compound & space group & system & expt. & functional & remark & result \\
\hline
Ti3Mn2Co & #123 & - & - & DFT-r2SCAN & - & average Mn spin magnetic moment within the atomic sphere 1.34 Bohr magnetons; average Co spin magnetic moment within the atomic sphere 1.03 Bohr magnetons \\
NaAgF4 & Pnna & - & - & DFT-r2SCAN & - & computed band gap 1.73 eV \\
Pd6CuAu & #123 & - & - & DFT-r2SCAN & - & d ln M/d ln V 12.6; B 176 GPa \\
IrSiP & Pmn21 & +1.5% biaxial strain in the (010) plane, other dimensions held & - & DFT-r2SCAN & - & computed band gap 0.22 eV \\
η-carbide-type Ti4Ir2O & - & 193Ir Mössbauer parameters & - & DFT-r2SCAN & - & Ir Mössbauer shift δ (w.r.t. Ir metal) 2.00 mm/s \\
Mg5YAg6 & #10 & (001) surface plane, 7.1 Å film & - & DFT-HSE06 & - & work function φ 3.85 eV \\
CsHoCoSe3 & #63 & - & - & r2SCAN+rVV10 & - & 11 component of the elastic stiffness tensor in Voigt notation 72.8 GPa; 12 component of the elastic stiffness tensor in Voigt notation 16.5 GPa; 13 component of the elastic stiffness tensor in Voigt notation 11.5 GPa; 22 component of the elastic stiffness tensor in Voigt notation 39.6 GPa; 23 component of the elastic stiffness tensor in Voigt notation 15.3 GPa; 33 component of the elastic stiffness tensor in Voigt notation 83.2 GPa \\
rhombohedral CsPbF3 & - & - & CsPbF3 (Pm-3m): density 6 g/cm³ & DFT-r2SCAN & - & modulus of rigidity (G) 6.9 GPa; elastic modulus (E) 19.3 GPa; Poisson coefficient 0.40; mass density 5.97 g cm⁻³; B 32.2 GPa; universal elastic anisotropy (A_U) 0.94 \\
HgZn2S3 & #43 & S-on-Hg antisite defect, in the growth that favours it most & - & r2SCAN with HSE06 band edges & further charges may be stable & E_form at the VBM (q = +2) 1.01 eV; E_form at the VBM (q = +1) 1.18 eV; E_form at the VBM (q = 0) 1.90 eV; E_form at the VBM (q = -1) 3.55 eV; E_form at the VBM (q = -2) 5.12 eV \\
V6ReFe & #139 & (104) surface plane & - & DFT-r2SCAN & - & work function φ 4.05 eV \\
Mn3OF5 & #12 & - & - & DFT-HSE06 & - & computed band gap 2.73 eV \\
Ca6Pd5Sn & #71 & - & - & DFT-r2SCAN & - & ε″ (interband, 3 eV) 4.1; ε″ (interband, 5 eV) 4.8 \\
Ag4PuF10 & #87 & - & - & r2SCAN+U & - & average Ag Bader charge 1.08 e; average Pu Bader charge 2.79 e; average F Bader charge -0.71 e \\
HfRu5Cu2 & #143 & - & - & DFT-r2SCAN & - & formation enthalpy -0.15 eV atom⁻¹ \\
ordered AgMg2.5Cd1.5I9 & #1 & - & - & r2SCAN+rVV10 & - & mass density 5.08 g cm⁻³; decomposition energy (negative if stable) 12 meV per atom; crystal binding energy relative to isolated atoms 2.54 eV atom⁻¹ \\
In2Al3GaAs4P2 & #8 & at 3 GPa & - & DFT-r2SCAN & - & lowest optical phonon frequency at Γ (imaginary shown as negative) 36.76 cm⁻¹ \\